Compound & Symmetry & experimental value & Functional & Remark & Result \\
\hline
CaCu$_{3}$Sn$_{4}$O$_{12}$ & Im$\bar{3}$, cubic & - & r²SCAN+U & - & largest atomic moment 0.70 μB; magnetisation 0.16 T; lead of parallel spins over the best other order 1 meV per magnetic atom \\
CuPI5 & P-1 & - & r²SCAN+rVV10 & the magnetic order is undecided & largest atomic moment 0.19 μB; magnetisation 0.00 T; size of the spin polarisation at Fermi level 0.00 %; lead of parallel spins over the best other order -1 meV per magnetic atom \\
Ruddlesden–Popper SrTb$_{2}$Fe$_{2}$O$_{7}$ & - & - & r²SCAN+U+rVV10 & 4f moments left out & largest atomic moment 3.86 μB; magnetisation 0.00 T; lead of parallel spins over the best other order -270 meV per magnetic atom \\
Mn$_{2}$Zr$_{5}$O$_{12}$ & P$\bar{1}$, triclinic & - & r²SCAN+U & - & largest atomic moment 4.18 μB; magnetisation 0.00 T; lead of parallel spins over the best other order -2 meV per magnetic atom \\
NiPt8 & I4/mmm & - & r2SCAN & - & largest atomic moment 1.27 μB; magnetisation 0.25 T; size of the spin polarisation at Fermi level 13 %; lead of parallel spins over the best other order 15 meV per magnetic atom \\
Ni$_{14}$GaAs & P4/mmm, tetragonal & - & r2SCAN & the magnetic order is undecided & largest atomic moment 0.91 μB; magnetisation 0.54 T; size of the spin polarisation at Fermi level 75 %; lead of parallel spins over the best other order 3 meV per magnetic atom \\
Ba$_{4}$Zn$_{3}$Fe$_{2}$Si$_{3}$O$_{16}$ & P2$_{1}$, monoclinic & - & r2SCAN & - & largest atomic moment 3.56 μB; lead of parallel spins over the best other order -155.3 meV per magnetic atom \\
Sr$_{6}$Cr$_{2}$Ge$_{3}$WO$_{18}$ & P$\bar{3}$m1, trigonal & - & r2SCAN & - & largest atomic moment 2.29 μB; magnetisation 0.00 T; lead of parallel spins over the best other order -25 meV per magnetic atom \\
LiMn$_{2}$P$_{3}$O$_{10}$ & P2$_{1}$/m, monoclinic & - & r²SCAN+U & - & largest atomic moment 4.25 μB; magnetisation 0.00 T; lead of parallel spins over the best other order -5 meV per magnetic atom \\
Mn$_{4}$GeBi & P4/nmm, tetragonal & - & r2SCAN & - & largest atomic moment 3.71 μB; magnetisation 0.03 T; size of the spin polarisation at Fermi level 4 %; lead of parallel spins over the best other order -157 meV per magnetic atom \\
IrVO5 & Pnma & - & r²SCAN+U & - & largest atomic moment 0.37 μB; magnetisation 0.00 T; size of the spin polarisation at Fermi level 0.00 %; lead of parallel spins over the best other order -13 meV per magnetic atom \\
Mn$_{3}$Al$_{2}$B$_{2}$ & P2/m, monoclinic & - & r2SCAN & - & largest atomic moment 2.81 μB; magnetisation 0.00 T; size of the spin polarisation at Fermi level 0.00 % \\
B2 FeCo & Pm$\bar{3}$m, cubic & ordered moment 2.9 μB (for Fe, ordered alloy, neutron diffraction and magnetometer), saturation magnetisation 2.433 T (wairauite) & r2SCAN & - & largest atomic moment 3.10 μB; magnetisation 2.46 T; size of the spin polarisation at Fermi level 18 %; lead of parallel spins over the best other order 338 meV per magnetic atom \\
W$_{2}$O$_{5}$ & P2/m, monoclinic & - & r²SCAN+U+rVV10 & - & largest atomic moment 0.65 μB; magnetisation 0.00 T; size of the spin polarisation at Fermi level 0.00 %; lead of parallel spins over the best other order -12 meV per magnetic atom \\
Mn5Ga3 & Cmmm & - & r2SCAN & - & largest atomic moment 3.56 μB; magnetisation 0.00 T; size of the spin polarisation at Fermi level 0.00 %; lead of parallel spins over the best other order -60 meV per magnetic atom \\
RhV2O5 & P1 & - & r²SCAN+U & the magnetic order is undecided & largest atomic moment 1.45 μB; magnetisation 0.42 T; lead of parallel spins over the best other order 1.4 meV per magnetic atom \\
MgAlVO$_{4}$ & Cmcm, orthorhombic & - & r2SCAN & - & largest atomic moment 1.51 μB; magnetisation 0.00 T; lead of parallel spins over the best other order -51 meV per magnetic atom \\